Simulation summary

- BaAg2Ga in R-3m: r²SCAN plasma energy ħω_p 5.02 eV, root-mean-square Fermi velocity 7.21 ×10⁵ m/s, interconnect figure of merit ρλ 16.1 ×10⁻¹⁶ Ω m², ħω_p,min 1.80 eV, max. plasma freq. 6.02 eV, ρ × λ (best axis) 11.5 ×10⁻¹⁶ Ω m²
- InIrSe3 in R-3, (0001) surface, ending in 3 Se over Ir, from the bulk band edges: r2SCAN+rVV10 E_vac − E_CBM 5.65 eV